| Crystal | Symmetry | Theory | Result |
|---|---|---|---|
| CaNiAsN | P4/nmm, no. 129 | r²SCAN | per-atom electron population of the occupied N(2p) states 4.5; mean energy of the filled nitrogen 2p states measured from the Fermi level -3.41 eV |
| RhTeS | P21/c, no. 14 | r²SCAN | per-atom electron population of the occupied S(3p) states 4.4; mean energy of the filled sulfur 3p states measured from the Fermi level -4.81 eV |
| Ba2Au3Ga4Sn | P-4m2, no. 115 | r²SCAN | per-atom electron population of the occupied Ga(4p) states 2.4; mean energy of the filled gallium 4p states measured from the Fermi level -2.88 eV; per-atom electron population of the occupied Sn(5s) states 1.4; mean energy of the filled tin 5s states measured from the Fermi level -7.43 eV; per-atom electron population of the occupied Sn(5p) states 2.8; mean energy of the filled tin 5p states measured from the Fermi level -3.39 eV |
| Eu2Cl5 | C2/c, no. 15 | r2SCAN+rVV10 | per-atom electron population of the occupied Eu(5d) states 1.4; per-atom electron population of the occupied Eu(4f) states 6.5; mean energy of the filled europium 4f states measured from the Fermi level -0.68 eV; per-atom electron population of the occupied Cl(3p) states 5.4; mean energy of the filled chlorine 3p states measured from the Fermi level -2.92 eV |
| Hf2Pt3Ag | P4mm, no. 99 | r²SCAN | per-atom electron population of the occupied Hf(5d) states 2.9; mean energy of the filled hafnium 5d states measured from the Fermi level -3.01 eV; per-atom electron population of the occupied Pt(5d) states 9.0; mean energy of the filled platinum 5d states measured from the Fermi level -3.29 eV; per-atom electron population of the occupied Ag(4d) states 9.7; mean energy of the filled silver 4d states measured from the Fermi level -5.22 eV |
| Y2AgGa3 | Fmmm, no. 69 | r²SCAN | per-atom electron population of the occupied Y(4d) states 2.1; mean energy of the filled yttrium 4d states measured from the Fermi level -2.26 eV; per-atom electron population of the occupied Ag(4d) states 9.7; mean energy of the filled silver 4d states measured from the Fermi level -5.48 eV; per-atom electron population of the occupied Ga(4s) states 1.1; mean energy of the filled gallium 4s states measured from the Fermi level -6.89 eV |
| C17H38N4O3 | P1, no. 1 | r2SCAN+rVV10 | per-atom electron population of the occupied N(2p) states 3.5; mean energy of the filled nitrogen 2p states measured from the valence band edge -4.16 eV |
| Eu3IrO7 | Cmcm, no. 63 | r²SCAN | per-atom electron population of the occupied O(2p) states 4.8; mean energy of the filled oxygen 2p states measured from the Fermi level -3.35 eV |
| NiRh2PtAl4 | R-3m, no. 166 | r²SCAN | per-atom electron population of the occupied Al(3p) states 2.2; mean energy of the filled aluminum 3p states measured from the Fermi level -4.84 eV |
| TiPdCuAl | F-43m, no. 216 | r²SCAN | per-atom electron population of the occupied Al(3p) states 2.7; mean energy of the filled aluminum 3p states measured from the Fermi level -3.27 eV |
| SrMnF6 | P-31c, no. 163 | r2SCAN+U | per-atom electron population of the occupied Mn(3d) states 4.6; mean energy of the filled manganese 3d states measured from the valence band edge -3.17 eV; per-atom electron population of the occupied F(2p) states 5.6; mean energy of the filled fluorine 2p states measured from the valence band edge -1.66 eV |
| Rb2ScPuSe4 | P2/m, no. 10 | r2SCAN+rVV10 | per-atom electron population of the occupied Se(4p) states 4.8; mean energy of the filled selenium 4p states measured from the valence band edge -2.75 eV |
| CoCuGa2 | P4/mmm, no. 123 | r²SCAN | per-atom electron population of the occupied Co(3d) states 8.0; mean energy of the filled cobalt 3d states measured from the Fermi level -2.00 eV; per-atom electron population of the occupied Cu(3d) states 9.7; mean energy of the filled copper 3d states measured from the Fermi level -3.97 eV; per-atom electron population of the occupied Ga(4s) states 1.1; mean energy of the filled gallium 4s states measured from the Fermi level -7.78 eV |
| Sr6P3F | Cmc21, no. 36 | r2SCAN+rVV10 | per-atom electron population of the occupied P(3p) states 4.9; mean energy of the filled phosphorus 3p states measured from the Fermi level -2.54 eV; per-atom electron population of the occupied F(2p) states 5.8; mean energy of the filled fluorine 2p states measured from the Fermi level -7.84 eV |
| CuAlTeS | I212121, no. 24 | r²SCAN | per-atom electron population of the occupied Cu(3d) states 9.8; mean energy of the filled copper 3d states measured from the valence band edge -1.81 eV; per-atom electron population of the occupied Al(3p) states 1.7; per-atom electron population of the occupied Te(5s) states 1.7; mean energy of the filled tellurium 5s states measured from the valence band edge -11.61 eV; per-atom electron population of the occupied Te(5p) states 4.6 |
| Ta4Ni5Sn5 | I-4, no. 82 | r²SCAN | per-atom electron population of the occupied Sn(5p) states 3.0; mean energy of the filled tin 5p states measured from the valence band edge -2.73 eV |
| Fe2RhPt | Cmmm, no. 65 | r²SCAN | per-atom electron population of the occupied Fe(3d) states 6.4; mean energy of the filled iron 3d states measured from the Fermi level -3.78 eV; per-atom electron population of the occupied Rh(4d) states 8.4; mean energy of the filled rhodium 4d states measured from the Fermi level -2.79 eV; per-atom electron population of the occupied Pt(5d) states 9.0; mean energy of the filled platinum 5d states measured from the Fermi level -4.24 eV |
| Sc10In3Sb3 | P-62m, no. 189 | r²SCAN | per-atom electron population of the occupied Sc(3d) states 1.8; mean energy of the filled scandium 3d states measured from the Fermi level -1.41 eV; per-atom electron population of the occupied In(5s) states 1.3; mean energy of the filled indium 5s states measured from the Fermi level -5.74 eV; per-atom electron population of the occupied In(5p) states 2.9; mean energy of the filled indium 5p states measured from the Fermi level -1.74 eV |
| RaWO4 | I41/a | r²SCAN | per-atom electron population of the occupied W(5d) states 3.2; mean energy of the filled tungsten 5d states measured from the valence band edge -3.10 eV; per-atom electron population of the occupied O(2p) states 4.9; mean energy of the filled oxygen 2p states measured from the valence band edge -1.59 eV |
| Bi2NiSnO6 | P21/c, no. 14 | r2SCAN+U | per-atom electron population of the occupied Bi(6s) states 1.8; mean energy of the filled bismuth 6s states measured from the valence band edge -8.34 eV; per-atom electron population of the occupied Bi(6p) states 1.3; mean energy of the filled bismuth 6p states measured from the valence band edge -3.91 eV; per-atom electron population of the occupied Ni(3d) states 8.2; mean energy of the filled nickel 3d states measured from the valence band edge -3.01 eV |
| CH6BeCl3P | Pc, no. 7 | r2SCAN+rVV10 | per-atom electron population of the occupied C(2p) states 3.6; mean energy of the filled carbon 2p states measured from the valence band edge -4.00 eV; per-atom electron population of the occupied P(3p) states 2.9; per-atom electron population of the occupied H(1s) states 0.8; mean energy of the filled hydrogen 1s states measured from the valence band edge -4.76 eV; per-atom electron population of the occupied Cl(3p) states 5.5 |
| Sc6FeP2 | Pmc21, no. 26 | r²SCAN | per-atom electron population of the occupied Sc(3d) states 1.9; mean energy of the filled scandium 3d states measured from the Fermi level -1.83 eV; per-atom electron population of the occupied Fe(3d) states 6.8; mean energy of the filled iron 3d states measured from the Fermi level -2.41 eV; per-atom electron population of the occupied P(3p) states 4.2; mean energy of the filled phosphorus 3p states measured from the Fermi level -3.80 eV |
| Ca4Ni2RuC5 | C2/m, no. 12 | r²SCAN | per-atom electron population of the occupied Ni(3d) states 8.8; mean energy of the filled nickel 3d states measured from the Fermi level -2.06 eV; per-atom electron population of the occupied Ru(4d) states 7.4; mean energy of the filled ruthenium 4d states measured from the Fermi level -1.77 eV; per-atom electron population of the occupied C(2p) states 3.5; mean energy of the filled carbon 2p states measured from the Fermi level -4.60 eV |
| Ba2ThO4 | Pbam, no. 55 | r²SCAN | per-atom electron population of the occupied Ba(5p) states 5.9; mean energy of the filled barium 5p states measured from the valence band edge -10.65 eV; per-atom electron population of the occupied Th(6d) states 1.5; mean energy of the filled thorium 6d states measured from the valence band edge -1.93 eV; per-atom electron population of the occupied Th(5f) states 0.7; mean energy of the filled thorium 5f states measured from the valence band edge -0.90 eV |
| Ra2Cu(OH)6 | P21/c, no. 14 | r2SCAN+U | per-atom electron population of the occupied Cu(3d) states 9.2; mean energy of the filled copper 3d states measured from the valence band edge -3.30 eV; per-atom electron population of the occupied O(2p) states 5.2; mean energy of the filled oxygen 2p states measured from the valence band edge -2.73 eV; per-atom electron population of the occupied H(1s) states 0.3; mean energy of the filled hydrogen 1s states measured from the valence band edge -5.54 eV |
| Ta2FeSi2 | C2/m, no. 12 | r²SCAN | per-atom electron population of the occupied Ta(5d) states 4.2; mean energy of the filled tantalum 5d states measured from the Fermi level -2.93 eV; per-atom electron population of the occupied Fe(3d) states 7.1; mean energy of the filled iron 3d states measured from the Fermi level -2.13 eV; per-atom electron population of the occupied Si(3p) states 2.9; mean energy of the filled silicon 3p states measured from the Fermi level -4.47 eV |
| LaGaSi | P63/mmc, no. 194 | r²SCAN | per-atom electron population of the occupied La(5d) states 2.2; mean energy of the filled lanthanum 5d states measured from the Fermi level -2.36 eV; per-atom electron population of the occupied La(4f) states 0.1; mean energy of the filled lanthanum 4f states measured from the Fermi level -1.99 eV; per-atom electron population of the occupied Ga(4s) states 1.0; mean energy of the filled gallium 4s states measured from the Fermi level -7.87 eV |
| Ba5Ta2O9(O2) | C2/c, no. 15 | r²SCAN | per-atom electron population of the occupied Ba(5p) states 5.9; mean energy of the filled barium 5p states measured from the valence band edge -11.38 eV; per-atom electron population of the occupied Ta(5d) states 2.4; mean energy of the filled tantalum 5d states measured from the valence band edge -3.89 eV; per-atom electron population of the occupied O(2p) states 5.0; mean energy of the filled oxygen 2p states measured from the valence band edge -2.55 eV |
| C5H10F2N2 | C2/c, no. 15 | r2SCAN+rVV10 | per-atom electron population of the occupied F(2p) states 5.3; mean energy of the filled fluorine 2p states measured from the valence band edge -5.48 eV |
| C15 NbCr2 | - | r²SCAN | per-atom electron population of the occupied Nb(4d) states 4.1; mean energy of the filled niobium 4d states measured from the Fermi level -2.40 eV; per-atom electron population of the occupied Cr(3d) states 5.2; mean energy of the filled chromium 3d states measured from the Fermi level -2.13 eV |
| TiAu3Al | Pm-3m | r²SCAN | per-atom electron population of the occupied Ti(3d) states 2.9; mean energy of the filled titanium 3d states measured from the Fermi level -1.93 eV; per-atom electron population of the occupied Au(5d) states 9.6; mean energy of the filled gold 5d states measured from the Fermi level -5.03 eV; per-atom electron population of the occupied Al(3p) states 2.7; mean energy of the filled aluminum 3p states measured from the Fermi level -3.88 eV |
| Ti2PdIn | P4/mmm, no. 123 | r²SCAN | per-atom electron population of the occupied Ti(3d) states 2.9; mean energy of the filled titanium 3d states measured from the Fermi level -1.64 eV; per-atom electron population of the occupied Pd(4d) states 9.2; mean energy of the filled palladium 4d states measured from the Fermi level -3.82 eV; per-atom electron population of the occupied In(5s) states 1.1; mean energy of the filled indium 5s states measured from the Fermi level -6.37 eV |